Computed values

compound  space group  theory  remark  magnetic moment [μB/formula unit]
Tm3CuSi3  C2/m  r²SCAN  4f moments left out  0.00
Ba2SbTe  P21/c, #14  r²SCAN  -  0.00
Ga2P3O9F3  P1, #1  GGA-PBE  -  0.00
ruthenium oxide RuO2  C2/m, #12  r²SCAN  -  0.00
iron tantalum oxide FeTaO4  F222, #22  HSE  -  0.00
calcium manganese fluoride CaMnF4  I4/mcm, #140  r2SCANh  other calculations of this phase find no net moment  5.00
NbO2Cl  Ama2, #40  r2SCAN+rVV10  -  0.00
FeTeO3F  P21/c  r2SCAN+rVV10  not the ground state  5.00
half-Heusler BiPtEr  -  GGA-PBEsol  another spin order may be lower  2.74
ScTiCu4Ga2 intermetallic  P4/mmm, #123  r²SCAN  another spin order may be lower  1.07
strontium tin iodide Sr3SnI8  R-3m, #166  r2SCAN+rVV10  -  0.00
LiNi2Sn intermetallic  F-43m, #216  r²SCAN  -  0.00
barium cerium nitride BaCeN2  P63/mmc, #194  r²SCAN  -  0.00
RuSe2  Pnnm  r²SCAN  -  0.00
Fe2IrRh3Pt3 intermetallic  Cm, #8  r²SCAN  not the ground state  9.25
NpCeN2Te  I4mm, #107  r²SCAN  -  0.00